{"formula": "Hg2La", "sg": "P6/mmm", "xc": "DFT-r2SCAN", "intraband plasma frequency [eV]": 4.67, "Fermi-surface rms average of vF [×10⁵ m/s]": 5.65, "product of resistivity and mean free path [×10⁻¹⁶ Ω m²]": 13.6, "lowest Drude plasma frequency [eV]": 3.98, "maximum Drude plasma frequency [eV]": 5.80, "ρλ product along the best axis [×10⁻¹⁶ Ω m²]": 8.53}
{"formula": "Ga2Co15Nd2", "sg": "R-3m", "xc": "DFT-r2SCAN", "remark": "4f moments left out", "volume dependence of the magnetic moment, ∂ln m/∂ln V": 0.68, "bulk modulus of elasticity [GPa]": 152}
{"formula": "Ga5Ni2Ti4", "sg": "P2/m", "xc": "DFT-r2SCAN", "titanium 3d occupation number per atom": 2.9, "centre of gravity of the occupied Ti 3d states with respect to the Fermi energy [eV]": -1.86, "nickel 3d occupation number per atom": 8.8, "centre of gravity of the occupied Ni 3d states with respect to the Fermi energy [eV]": -2.49, "gallium 4s occupation number per atom": 1.1, "centre of gravity of the occupied Ga 4s states with respect to the Fermi energy [eV]": -6.77}
{"formula": "GaPd14Rh", "sg": "Amm2", "xc": "DFT-r2SCAN", "mean Bader atomic volume of rhodium [Å3]": 15.1, "mean Bader atomic volume of palladium [Å3]": 15.0, "mean Bader atomic volume of gallium [Å3]": 11.7}
{"formula": "La4RhAu3", "sg": "Pmm2", "xc": "DFT-r2SCAN", "shear modulus [GPa]": 17.4, "Young's modulus E [GPa]": 48.4, "Poisson ratio": 0.39, "mass density [g/cm3]": 9.68, "bulk modulus of elasticity [GPa]": 70.0, "universal elastic anisotropy index": 0.79}
{"formula": "Si-B-O-N glass (cation ratio Si:B = 55:45, N/(N+O) = 0.37)", "xc": "r2SCAN+rVV10", "remark": "a learned potential made the glass", "average Born effective charge of B [e]": 2.09, "average Born effective charge of N [e]": -1.99, "average Born effective charge of O [e]": -1.73, "average Born effective charge of Si [e]": 3.26}
{"formula": "Al2GaTi", "sg": "I4/mmm", "xc": "DFT-r2SCAN", "ρ × λ (worst axis) [×10⁻¹⁶ Ω m²]": 15.6}
{"formula": "ScCdRbS3", "sg": "P21/m", "xc": "r2SCAN+rVV10", "Bader partial charge averaged over Rb sites [e]": 0.83, "Bader partial charge averaged over Cd sites [e]": 0.78, "Bader partial charge averaged over Sc sites [e]": 1.87, "Bader partial charge averaged over S sites [e]": -1.16}
{"formula": "B19 AuTi", "xc": "LDA (VWN)", "D(E) averaged from about 0.4 eV below to about 0.4 eV above EF [states/eV per atom]": 1.245, "degree of spin polarisation around EF [%]": 3.25}
{"formula": "GeNb2O6", "sg": "R3m", "xc": "DFT-HSE06", "calculated band gap Eg [eV]": 2.99}
{"formula": "C14H22Cd2N6O12", "sg": "P-1", "xc": "r2SCAN+rVV10", "distance to the convex hull [meV atom⁻¹]": 285, "atomisation energy per atom [eV per atom]": 4.47, "mass density [g/cm3]": 2.21}
{"formula": "SiP2O7", "sg": "P63/m", "xc": "GW (G₀W₀@r2SCAN)", "calculated band gap Eg [eV]": 10.07}
{"formula": "Ga2In2As3Sb", "sg": "P3m1", "case": "P = 0.5 GPa", "xc": "DFT-r2SCAN", "mean atomic volume [Å3/atom]": 27.0}
{"formula": "MoAmRa2O6", "sg": "Fmmm", "xc": "r2SCAN+U", "formation energy per atom [eV per atom]": -2.84}
{"formula": "K3MgCoBiO6", "sg": "C2", "xc": "SevenNet-l3i5 (machine-learned potential)", "Hill shear modulus [GPa]": 40.93, "Hill Young's modulus EH [GPa]": 104.4, "highest zone-center phonon frequency of the computed cell [cm-1]": 491.3, "mixing enthalpy with respect to C2/m K3Mg2BiO6 and C2/m K3Co2BiO6 [meV atom⁻¹]": 1.580, "Hill-averaged Poisson ratio": 0.275, "polycrystalline longitudinal elastic wave velocity vl [km/s]": 5.192}
{"formula": "Bi2Au9Ba", "sg": "R-3m", "xc": "DFT-r2SCAN", "absorption cross section per particle volume (C_abs/V) for a small sphere immersed in water, 400 to 700 nm [μm²/μm³]": 14, "absorption cross section per particle volume (C_abs/V) for a small sphere immersed in water, 700 to 1350 nm [μm²/μm³]": 5.1}
{"formula": "Zr2TiIr9", "sg": "P4/mmm", "xc": "DFT-r2SCAN", "reflectance trough wavelength [nm]": 690, "reflectivity at the dip [%]": 48}
{"formula": "Zn6La5Sr", "sg": "Cmmm", "xc": "DFT-r2SCAN", "intraband plasma frequency [eV]": 3.28, "Fermi-surface rms average of vF [×10⁵ m/s]": 3.45, "product of resistivity and mean free path [×10⁻¹⁶ Ω m²]": 18.2, "lowest Drude plasma frequency [eV]": 3.18, "maximum Drude plasma frequency [eV]": 3.45, "ρλ product along the best axis [×10⁻¹⁶ Ω m²]": 16.9}
{"formula": "AgS3Br", "sg": "P-1", "xc": "r2SCAN+rVV10", "Bader partial charge averaged over Ag sites [e]": 0.44, "Bader partial charge averaged over S sites [e]": 0.00, "Bader partial charge averaged over Br sites [e]": -0.43}
{"formula": "TaSc6O12", "sg": "R-3", "xc": "DFT-r2SCAN", "calculated band gap Eg [eV]": 0.00}
{"formula": "Pd3Ti2", "sg": "Cmcm", "xc": "DFT-r2SCAN", "nearest-neighbour Ti–Pd distance [Å]": 2.61}
{"formula": "Ca2SiS4", "sg": "Pnma", "case": "S-site F, on the 8d position, fractional coordinates 0.17, 0.54, 0.27", "xc": "r2SCAN with HSE06 band edges", "luminescence band width at 300 K for capture of a hole by the defect with charge -1 [eV]": 0.62}
{"formula": "ZnSnB2O6", "sg": "R-3", "xc": "DFT-r2SCAN", "formation energy per atom [eV per atom]": -2.19}
{"formula": "Cd3HgCs2Te5", "sg": "P-1", "case": "temperature: 300", "xc": "Boltzmann equation in r2SCAN", "average phonon linewidth-to-frequency ratio at 300 K from the Boltzmann transport equation with r2SCAN [%]": 9.39}